Crystal; Space group; System; Functional; Remark; Result; experiment
TiWCoCu; Pm; -; PBEsol; -; mean distance from Cu to its 9 nearest neighbours 2.554 Å; -
Ge5TeSe4; C2/m; -; r²SCAN; -; "gap slope with pressure -53.1 meV/GPa; computed gap slope with log volume 2.73 eV; computed least direct gap slope with log volume 2.73 eV; hydrostatic bulk modulus 51.3 GPa"; -
FePdBr6; C2/m; -; HSE06; -; computed band gap 1.1 eV; -
Li8Hg; I4/mmm; -; r2SCAN-L; -; volume 18 Å³ per atom; -
Ca2MgIr2; C2/c; -; r²SCAN; -; "plasma frequency 2.97 eV; rms Fermi velocity 3.96 ×10⁵ m/s; resistivity times mean free path 24.5 ×10⁻¹⁶ Ω m²; lowest plasma frequency 1.90 eV; highest plasma frequency 3.82 eV; resistivity times mean free path along best axis 16.3 ×10⁻¹⁶ Ω m²"; -
β-lead orthophosphate; R-3m; -; r2SCAN+rVV10; -; bulk modulus 83 GPa; bulk modulus = 43.93 GPa (trigonal high-pressure phase, 298 K, fit to data at 1.8-6 GPa, extrapolated to zero pressure, compression)
Bi3O3(AsO4); R3m; -; r²SCAN; elastically unstable; density 7.92 g/cm³; -
MgMn3SeSTe2; Pm; -; mBJ; not the ground state; largest spin moment on one atom 4.305 μB; -
SrAg2Se2; P-3m1; -; LDA; doubtful: the gap is so narrow that the bands may be inverted; electron effective mass 0.05 electron masses; -
Ca2AgAuCu2Si4; C222; -; mBEEF; -; formation energy -0.4 eV per atom; -
Zr2FeNiSb2; R3m; -; r²SCAN; -; "vibrational free energy (50 K) 34 meV/atom; vibrational free energy (100 K) 31 meV/atom; vibrational free energy (200 K) 15 meV/atom; vibrational free energy (298 K) -12 meV/atom; vibrational free energy (600 K) -136 meV/atom; vibrational free energy (1000 K) -360 meV/atom"; -
SmScGe; I4/mmm; -; r²SCAN; -; "quadrupole coupling size (Ge) 4.12 MHz; highest NQR line (Ge) 0.687 MHz"; -
Ba2SnS3F2; Pnma; 600 K; r²SCAN; -; "lattice thermal conductivity (a) 1.5 W/(m K); lattice thermal conductivity (b) 1.3 W/(m K); lattice thermal conductivity (c) 1.0 W/(m K)"; -
Sr2Sn(Se4)(OH)6·6H2O; P-1; (010) surface, ending in H over half a plane of O and H; r2SCAN+rVV10; -; outer atoms move out from slab middle (H) 0.07 Å; -
CuAsO4; C2/m; -; r2SCAN+rVV10 shifted to the HSE06 gap; -; "refractive index at long wavelengths 2.46; electronic permittivity 6.05; refractive index at 589 nm 2.82; birefringence at long wavelengths 0.915; birefringence at 589 nm 1.305; onset of direct absorption at 1 per μm 2.59 eV"; -
Au5InSb2; P2_1/m; -; r²SCAN; -; "mean Bader basin volume (Au) 21.6 Å³; mean Bader basin volume (In) 22.9 Å³; mean Bader basin volume (Sb) 23.1 Å³"; -